DFT-r2SCAN run on monoclinic Ca2InSbO6 (C2/m), +0.8% biaxial strain in the (100) plane finished: energy relative to the unstrained structure = 1.564 meV per atom, average of the two in-plane principal stresses (tension taken as positive) = 2.459 GPa
DFT-r2SCAN run on PbFI, atomically thin sheet, +2% uniaxial strain in its plane, at right angles to a shortest lattice vector finished: energy relative to the unstrained structure = 1.345 meV per atom, uniaxial membrane stress (negative in compression) = 0.910 N/m
DFT-PBEsol run on Cs4RbCuSb2 (R-3m), +2% uniaxial strain along [1-100], other dimensions held finished: energy relative to the unstrained structure = 1.151 meV per atom, uniaxial stress (tension positive) = 0.462 GPa
DFT-PBEsol run on Ba2ScO3F (P4/nmm), -0.8% uniaxial strain along [001] finished: energy relative to the unstrained structure = 0.346 meV per atom, uniaxial stress (tension positive) = -0.857 GPa
DFT-r2SCAN run on tetragonal cadmium tin zinc telluride (CdSnZn2Te4) (I-4), +1.5% uniaxial strain along [001] finished: energy relative to the unstrained structure = 0.414 meV per atom, uniaxial stress (tension positive) = 0.267 GPa
PBEsol+D3 run on antifluorite lithium oxide, +2.4% uniaxial strain along [110], other dimensions held finished: energy relative to the unstrained structure = 2.422 meV per atom, uniaxial stress (tension positive) = 3.958 GPa
r2SCAN+SOC run on BaSrAl2Ga2O8 (P-3), -0.5% biaxial strain in the (0001) plane finished: energy relative to the unstrained structure = 0.519 meV per atom, average of the two in-plane principal stresses (tension taken as positive) = -1.189 GPa
r2SCAN+D3(BJ) run on tetradymite-type Bi2Te2Se (R-3m), +4.5% uniaxial strain along [11-20], other dimensions held finished: energy relative to the unstrained structure = 14.51 meV per atom, uniaxial stress (tension positive) = 3.016 GPa
SevenNet-0 (machine-learned potential) run on orthorhombic scandium copper oxide (ScCu3O6) (Cmmm), -1.5% uniaxial strain along [010] finished: energy relative to the unstrained structure = 1.362 meV per atom, uniaxial stress (tension positive) = -2.784 GPa
PET-MAD-S 1.6 (machine-learned potential) run on rhombohedral intermetallic MgLuPd4In2 (R-3m), +1.5% uniaxial strain along [0001] finished: energy relative to the unstrained structure = 1.707 meV per atom, uniaxial stress (tension positive) = 2.062 GPa
PET-OMat-S (machine-learned potential) run on monoclinic niobium diarsenide (C2/m), -3% biaxial strain in the (100) plane finished: energy relative to the unstrained structure = 21.86 meV per atom, average of the two in-plane principal stresses (tension taken as positive) = -6.516 GPa
DFT-r2SCAN run on wurtzite BeO (P63mc), +3.6% shear strain between [11-20] and [0001] finished: energy relative to the unstrained structure = 4.084 meV per atom, τ_shear = 5.270 GPa